DFT results

Formula, Space group, Method, Heat capacity per unit mass at constant volume and 298 K [J/(g K)]
Ni(SCN)2, No. 12, r2SCAN+rVV10, 0.731
Li5NbO5, C2/c, DFT-r2SCAN, 0.967
K2TiO3, No. 63, DFT-r2SCAN, 0.699
BaGeV2O8, No. 147, DFT-r2SCAN, 0.494
KNdS2, No. 166, r2SCAN+rVV10, 0.380
alpha-Al2O3, -, DFT-r2SCAN, 0.768
In2VTe4, No. 164, r2SCAN+rVV10, 0.213
Mg5TeSe4, No. 119, r2SCAN+rVV10, 0.407
X1-Nd2SiO5, -, DFT-r2SCAN, 0.370
KNO3 phase IV, No. 62, DFT-r2SCAN, 0.831
ErZnAsO, No. 129, DFT-r2SCAN, 0.275
aravaipaite (Pb3AlF9·H2O), No. 2, DFT-r2SCAN, 0.378